First-principles data

- Tl2BiSbTe4 in P2/m: r²SCAN+rVV10 enthalpy of formation -0.29 eV atom⁻¹
- AlGaP2 in P3m1: SevenNet-l3i5 (machine-learned potential) enthalpy of formation -0.53 eV atom⁻¹
- L12 TiIr3 in Pm-3m: SCAN enthalpy of formation -0.88 eV atom⁻¹
- Ba3P2Se8 in P2_1/c: r²SCAN+rVV10 enthalpy of formation -1.31 eV atom⁻¹
- CGaHfTa in P-3m1: AM05 enthalpy of formation -0.70 eV atom⁻¹
- C3NbTaW in P3m1: HSE (remark: doubtful: it includes the strain energy of another functional's geometry) enthalpy of formation -0.38 eV atom⁻¹
- CsSc2Hf5N8 in R-3m: r²SCAN enthalpy of formation -1.83 eV atom⁻¹
- Ca2HgP2 in I4/mmm: LAK enthalpy of formation -0.84 eV atom⁻¹
- cadmium tetraiodomercurate (HgCdI4) in P-4m2: r²SCAN+rVV10 enthalpy of formation -0.50 eV atom⁻¹
- Sb3Sn3Ti10 in P-62m: r²SCAN enthalpy of formation -0.47 eV atom⁻¹
- Ca5Mo2N7 in P-1: r²SCAN enthalpy of formation -1.18 eV atom⁻¹
- AlAs5BGa3 in Imm2: PBEsol+D3(BJ) (remark: doubtful: it includes the strain energy of another functional's geometry) enthalpy of formation -0.15 eV atom⁻¹
- As2AuRb5 in P6_3/mmc: r²SCAN+rVV10 enthalpy of formation -0.52 eV atom⁻¹
- CaMg3Y2 in P4/mmm: r²SCAN enthalpy of formation -0.10 eV atom⁻¹
- Cd6S5Se in C222: r²SCAN enthalpy of formation -0.81 eV atom⁻¹
- GaHf2 in I4/mcm: r²SCAN enthalpy of formation -0.47 eV atom⁻¹
- Po3ThTl2 in C2/m: r²SCAN+rVV10 enthalpy of formation -0.70 eV atom⁻¹
- Cl9LiMn2Tl3 in P-3m1: r²SCAN+U enthalpy of formation -1.43 eV atom⁻¹
- P2ScSe7Tl in C2: r²SCAN+rVV10 enthalpy of formation -0.59 eV atom⁻¹
- Pd8Sn3Ti3Zn2 in Pm-3m: r²SCAN enthalpy of formation -0.59 eV atom⁻¹
- Ga6Mn in P2_1/m: r²SCAN enthalpy of formation 0.00 eV atom⁻¹
- Al2BFe2Y in P4/mmm: r²SCAN enthalpy of formation -0.35 eV atom⁻¹
- MoNi2P3 in P-6m2: r²SCAN+rVV10 enthalpy of formation -0.56 eV atom⁻¹
- CaGe2Te3 in Immm: r²SCAN enthalpy of formation -0.59 eV atom⁻¹